Y2CoNiSi4 (space group Amm2, No. 38) was studied in r2SCAN, where its unit-cell volume equals 257.9 Å³ and its number of formula units Z equals 2.

Within PET-OMAD-S (machine-learned potential), stannite Cu2HgSiTe4 (space group I-42m) is found to have a unit-cell volume (16 atoms) of 440.2 Å³.

Mn6NiGaN2 (space group Fm-3m, No. 225) was studied in r2SCAN, where its unit-cell volume equals 484.4 Å³ and its number of formula units Z equals 4.

MgLaNi2As2 (space group P-3m1) was studied in PBEsol, where its unit-cell volume equals 101.3 Å³ and its number of atoms in the cell equals 6.